PBE predicts that rhombohedral In4AlGa3O12 [R3, #146] has a unit cell volume (hexagonal axes) of 674.8 Å³ and a number of formula units Z of 3.
PBE predicts that orthorhombic PbSi3C2Ge2 [Cmm2, #35] has a unit-cell volume (16 atoms) of 277.7 Å³.
MACE-MPA-0 (machine-learned potential) gives orthorhombic MgIrRuFeC [Pmmm, #47] (remark: not the ground state) a unit cell volume (5 atoms) of 63.38 Å³ and a volume per atom of 12.68 Å³.
MACE-MPA-0 (machine-learned potential) predicts that tetragonal BaCo2GeP [I4mm, #107] has a volume of the conventional unit cell (10 atoms) of 194.1 Å³.
r2SCAN predicts that tetragonal Zr3Te2 [I4/mmm, #139] has a unit cell volume of 265.8 Å³ and a number of formula units Z of 2.
PBEsol predicts that cubic bismuth monosulfide (BiS) [Fm-3m, #225] has a volume of the conventional unit cell (Z = 4) of 201.1 Å³.
HSE06 predicts that monoclinic Rb2Zn3O4 [C2/c, #15] has a cell volume (36 atoms) of 564.5 Å³ and a volume per atom of 15.68 Å³.
r2SCAN gives triclinic CsSb(CO3)F2 [P1, #1] a unit-cell volume of 150.5 Å³, a number of atoms in the cell of 8 and a volume per atom of 18.81 Å³.
PBE0 gives orthorhombic Cs2CdGe3Se8 [P212121, #19] a unit cell volume (Z = 4) of 1934 Å³.
PBEsol gives Ag2NiO2 [P-3m1] a unit-cell volume (Z = 1) of 61.05 Å³.
PET-OMat-S (machine-learned potential) gives monoclinic HfNbV2O8 [C2/m, #12] a unit cell volume of 277.8 Å³ and a number of atoms in the cell of 24.
PBEsol gives tetragonal RhCu4Al5 [P4/m, #83] a unit cell volume (Z = 1) of 129.2 Å³ and a volume per atom of 12.92 Å³.
WC predicts that rhombohedral NiAgAl2 [R-3m, #166] has a unit cell volume (hexagonal axes) of 171.8 Å³ and a number of formula units Z of 3.
r²SCAN0 predicts that cubic yttrium sesquioxide has a conventional cell volume (80 atoms) of 1182 Å³.
PBEsol gives hexagonal Ti4GeC2P [P-6m2, #187] a cell volume of 101.1 Å³ and a number of formula units Z of 1.
PBEsol predicts that orthorhombic Ni4TiSi3 [Cmm2, #35] has a cell volume of 186.0 Å³ and a number of atoms in the cell of 16.